DFT results

DFT-HSE06 run on tetradymite-type Bi2Te2Se, nitrogen on the tellurium site finished: (0/-) level relative to the valence band maximum = 0.00 eV, (0/-) level's depth below the conduction band minimum = 0.71 eV
r2SCAN with HSE06 band edges run on Be2SnGeP4 (#82), manganese on the tin site finished: (+/0) level relative to the valence band maximum = 0.05 eV, (+/0) level's depth below the conduction band minimum = 1.58 eV, (0/-) level relative to the valence band maximum = 0.56 eV, (0/-) level's depth below the conduction band minimum = 1.07 eV, (-/2-) level relative to the valence band maximum = 1.11 eV, (-/2-) level's depth below the conduction band minimum = 0.52 eV